First-principles data

compound  symmetry  functional  result
Y4PtPTe2  P2/m, No. 10  r²SCAN+rVV10  elastic constant (C44) 51.4 GPa; elastic constant (C55) 45.2 GPa; elastic constant (C66) 37.6 GPa; elastic constant (C15) -13.7 GPa; elastic constant (C25) 17.4 GPa; elastic constant (C35) 2.0 GPa
Ca2ZrMoO6  P-1, No. 2  r²SCAN+U  elastic constant (C44) 67.9 GPa; elastic constant (C55) 65.9 GPa; elastic constant (C66) 120 GPa; elastic constant (C14) 9.0 GPa; elastic constant (C15) 4.0 GPa; elastic constant (C16) -7.6 GPa
YPd2ZnGa2  P-3m1  r²SCAN  elastic constant (C11) 192 GPa; elastic constant (C12) 96.9 GPa; elastic constant (C13) 69.8 GPa; elastic constant (C33) 127 GPa; elastic constant (C44) 33.0 GPa; elastic constant (C14) 33.7 GPa
LuWO4Cl  P-1, No. 2  r²SCAN  elastic constant (C45) 6.8 GPa; elastic constant (C46) 2.6 GPa; elastic constant (C56) -9.0 GPa
CaTi4Se8  R-3m, No. 166  r²SCAN  elastic constant (C11) 105 GPa; elastic constant (C12) 22.7 GPa; elastic constant (C13) 18.4 GPa; elastic constant (C33) 45.5 GPa; elastic constant (C44) 18.7 GPa; elastic constant (C14) -8.4 GPa
Y6IrTe5  C2/m, No. 12  r²SCAN+rVV10  elastic constant (C44) 40.5 GPa; elastic constant (C55) 38.2 GPa; elastic constant (C66) 32.6 GPa; elastic constant (C25) 9.8 GPa
V2O3(SeO4)2  C2/c, No. 15  r²SCAN  elastic constant (C44) 26.0 GPa; elastic constant (C55) 35.5 GPa; elastic constant (C66) 29.4 GPa; elastic constant (C15) 3.8 GPa; elastic constant (C25) -8.5 GPa; elastic constant (C35) -11.5 GPa
Ba2Cu3As4  Ibam, No. 72  r²SCAN  elastic constant (C44) 32.1 GPa; elastic constant (C55) 43.9 GPa